Simulation summary

Crystal; Space group; System; Method; Remark; Result; lab value
tetragonal Ba2CuO4; I4/mmm, #139; -; PBEsol+DMFT; -; linear specific heat coefficient γ 2.401 mJ/(mol K²); -
Zr3Co; Cmcm; -; r²SCAN; -; "convex hull distance ΔE_hull 24 meV per atom; energy of cohesion 5.58 eV/atom; density of states at the Fermi level 0.98 per eV per atom; unenhanced Sommerfeld coefficient γ 9.28 mJ/(mol K²); density 6.93 g/cm3"; density 7.07 g/cm³ (PuBr3 (BRe3) type)
monoclinic HfTiCo2B6; C2/m, #12; (2+2) SL; PBEsol+DMFT; -; linear specific heat coefficient γ 4.79 mJ/(mol K²); -
tetragonal HfCo4Ge6; I-42m, #121; -; r²SCAN; -; "convex hull distance ΔE_hull 80 meV per atom; energy of cohesion 4.57 eV/atom; density of states at the Fermi level 0.51 per eV per atom; unenhanced Sommerfeld coefficient γ 13.2 mJ/(mol K²); density 8.77 g/cm3; heat of formation with spin-orbit effects included -0.158 eV/atom"; -
cubic MgHfIrAl; F-43m, #216; -; r²SCAN; -; "vibrational entropy at 50 K 10.8 J/(mol K); vibrational entropy at 100 K 37.2 J/(mol K); vibrational entropy at 200 K 84.8 J/(mol K); vibrational entropy at 298 K 119.6 J/(mol K); vibrational entropy at 600 K 185.6 J/(mol K); vibrational entropy at 1000 K 235.6 J/(mol K)"; -
Li4Pd3Si; R32; -; r²SCAN; -; "convex hull distance ΔE_hull 0.0 meV per atom; energy of cohesion 3.45 eV/atom; density of states at the Fermi level 0.33 per eV per atom; unenhanced Sommerfeld coefficient γ 6.32 mJ/(mol K²); density 5.39 g/cm3"; -
orthorhombic TaVPt4Ni2; C222, #21; -; PBEsol+DMFT; -; linear specific heat coefficient γ 17.440 mJ/(mol K²); -
La6P5Se; C2/m; -; r²SCAN+rVV10; -; "convex hull distance ΔE_hull 0.0 meV per atom; energy of cohesion 5.76 eV/atom; density of states at the Fermi level 0.20 per eV per atom; unenhanced Sommerfeld coefficient γ 5.8 mJ/(mol K²); density 5.33 g/cm3"; -
AgIn2 with Au on 2 of 8 Ag sites and Ga on 8 of 16 In sites; -; -; r²SCAN; it fails the test of stability; "relative formation volume -3.10 %; ΔHf -0.0208 eV/atom; energy relative to competing phases 0.079 eV/atom"; -
Fe-langasite Sr3Fe3TaSi2O14; -; -; r²SCAN+U; -; "constant-volume heat capacity (Cv, 50 K) 87 J/(mol K); constant-volume heat capacity (Cv, 100 K) 198 J/(mol K); constant-volume heat capacity (Cv, 200 K) 338 J/(mol K); constant-volume heat capacity (Cv, 298 K) 421 J/(mol K); constant-volume heat capacity (Cv, 600 K) 522 J/(mol K); constant-volume heat capacity (Cv, 1000 K) 552 J/(mol K)"; -
monoclinic Li3CuP3; C2/m, #12; -; r²SCAN; -; "convex hull distance ΔE_hull 10 meV per atom; energy of cohesion 3.25 eV/atom; density of states at the Fermi level 0.18 per eV per atom; unenhanced Sommerfeld coefficient γ 2.94 mJ/(mol K²); density 2.82 g/cm3"; -
orthorhombic Ca4PdAl3; Pmm2, #25; -; r²SCAN; -; "convex hull distance ΔE_hull 72 meV per atom; energy of cohesion 3.28 eV/atom; density of states at the Fermi level 0.52 per eV per atom; unenhanced Sommerfeld coefficient γ 9.84 mJ/(mol K²); density 2.67 g/cm3"; -
orthorhombic Sr2Lu2O5; Pbam, #55; -; PET-MAD, harmonic, at constant volume, on a structure that the potential relaxed and DFT didn't; -; harmonic vibrational heat capacity at T = 298 K using a machine-learning force field (MLFF) 191.7 J/(mol K); -
monoclinic IrCo2(001); C2/m, #12; 11.6-Å-thick slab; PBEsol+DMFT; -; linear specific heat coefficient γ 41.37 mJ/(mol K²); -
IrPtSi; F-43m; -; PET-OMAD-S (machine-learned potential); -; "frequency of the lowest Γ-point optical mode (negative values denote imaginary frequencies) 185.6 cm-1; isotropically averaged linear thermal expansion coefficient (TEC) at 300 K 7.869 ppm/K; Grüneisen parameter at 300 K 2.272; Cp at 300 K 68.40 J/(mol K); standard entropy at 298.15 K 89.28 J/(mol K)"; -
rhombohedral ordered ZnTe0.25Se0.75; R3m, #160; -; r²SCAN+rVV10, harmonic; -; "highest frequency in the r²SCAN phonon dispersion 246 cm-1; lattice vibrational entropy (r2SCAN, T = 298 K) 74.4 J/(mol K); largest imaginary phonon frequency (r2SCAN, given as negative, 0 if none) 0 cm-1; 1D u_rms(Te) at 0 K (r2SCAN) 0.0388 Å; r2SCAN Te-projected mean phonon frequency ⟨ω⟩ 127 cm-1; average force constant of the Te atoms from the r2SCAN meta-GGA 153 N/m"; -